Q: What does DFT (r2SCAN) give for orthorhombic Sc₆Co₂Ge in Immm, No. 71?
A: The colour parameter L* is 78, the a* value is 1, the color parameter b* is 0.00 and the CIELAB chroma C* is 1.

Q: What does DFT (r2SCAN) give for Hf3NiIr2ZnGa2 in Amm2?
A: The colour parameter L* is 76, the a* value is 2, the color parameter b* is 1 and the CIELAB chroma C* is 2.

Task: estimate the DFT (r2SCAN) result for orthorhombic SrNi₂Sn₂ in Fddd, No. 70.
Answer: colour parameter L* 72, a* value 4, color parameter b* 8 and CIELAB chroma C* 9

Q: What does DFT (r2SCAN) give for tetragonal Mg₃Pd₁₂Bi in P4/mmm, No. 123?
A: The colour parameter L* is 83, the a* value is 0.00, the color parameter b* is 0.00 and the CIELAB chroma C* is 0.00.

Q: What does DFT (r2SCAN) give for orthorhombic Ca₃Mg₉Pd₂ in Immm, No. 71?
A: The colour parameter L* is 91, the a* value is 0.00, the color parameter b* is 7 and the CIELAB chroma C* is 7.

Task: estimate the DFT (r2SCAN) result for monoclinic La₄Ni₂Au₅ in P2/m, No. 10.
Answer: colour parameter L* 76, a* value 0.00, color parameter b* 2 and CIELAB chroma C* 2

Q: What does DFT (r2SCAN) give for hexagonal HoAuGe in P6₃mc, No. 186?
A: The colour parameter L* is 82, the a* value is -3, the color parameter b* is -1 and the CIELAB chroma C* is 4.

Q: What does r2SCAN+rVV10 give for monoclinic Co₂Se₃S in C2/m, No. 12?
A: The colour parameter L* is 75, the a* value is 2, the color parameter b* is -1 and the CIELAB chroma C* is 2.

Q: What does DFT (r2SCAN) give for LaPtSnSi in P21/m?
A: The colour parameter L* is 75, the a* value is -2, the color parameter b* is 1 and the CIELAB chroma C* is 2.

Q: What does DFT (r2SCAN) give for Nb14WPd in Cmmm?
A: The colour parameter L* is 83, the a* value is 1, the color parameter b* is 5 and the CIELAB chroma C* is 5.

Task: estimate the DFT (r2SCAN) result for Ca2Au4ZnSn3 in P-4m2.
Answer: colour parameter L* 80, a* value -3, color parameter b* 5 and CIELAB chroma C* 6

Q: What does DFT (r2SCAN) give for rhombohedral RbGa₇ in R3̄m, No. 166?
A: The colour parameter L* is 82, the a* value is 0.00, the color parameter b* is -2 and the CIELAB chroma C* is 2.

Q: What does DFT (r2SCAN) give for Ca2LaInO in P4/mmm?
A: The colour parameter L* is 73, the a* value is -1, the color parameter b* is 0.00 and the CIELAB chroma C* is 1.

Task: estimate the DFT (r2SCAN) result for RaHg5 in P6/mmm.
Answer: colour parameter L* 74, a* value 5, color parameter b* -5 and CIELAB chroma C* 7

Q: What does DFT (r2SCAN) give for Pd5GeAs in P4/mmm?
A: The colour parameter L* is 84, the a* value is -1, the color parameter b* is 8 and the CIELAB chroma C* is 8.

Q: What does DFT (r2SCAN) give for monoclinic Zr₂Ni₆Si in C2/m, No. 12?
A: The colour parameter L* is 79, the a* value is 4, the color parameter b* is 3 and the CIELAB chroma C* is 5.

Q: What does DFT (r2SCAN) give for tetragonal LaYPt₄Ge₄ in P4mm, No. 99?
A: The colour parameter L* is 73, the a* value is 8, the color parameter b* is 6 and the CIELAB chroma C* is 10.

Task: estimate the DFT (r2SCAN) result for tetragonal La₄IrIn₃ in P4/mmm, No. 123.
Answer: colour parameter L* 80, a* value -2, color parameter b* 4 and CIELAB chroma C* 4

Q: What does DFT (r2SCAN) give for Nb3Au2 in I4/mmm?
A: The colour parameter L* is 82, the a* value is 0.00, the color parameter b* is 7 and the CIELAB chroma C* is 7.

Task: estimate the DFT (r2SCAN) result for tetragonal Sr₂In₇Si in P4̄m2, No. 115.
Answer: colour parameter L* 81, a* value 1, color parameter b* -7 and CIELAB chroma C* 7

Task: estimate the DFT (r2SCAN) result for orthorhombic PdPt₆Sb₂ in Immm, No. 71.
Answer: colour parameter L* 78, a* value 4, color parameter b* 3 and CIELAB chroma C* 5

Task: estimate the r2SCAN+rVV10 result for tetragonal Sn₂SbSe in P4mm, No. 99.
Answer: colour parameter L* 86, a* value 1, color parameter b* 2 and CIELAB chroma C* 3

Q: What does DFT (r2SCAN) give for tetragonal HfZrCuIn in P4mm, No. 99?
A: The colour parameter L* is 75, the a* value is 2, the color parameter b* is 5 and the CIELAB chroma C* is 6.

Task: estimate the DFT (r2SCAN) result for orthorhombic TiRh₃Zn₂ in Cmmm, No. 65.
Answer: colour parameter L* 76, a* value 2, color parameter b* -3 and CIELAB chroma C* 3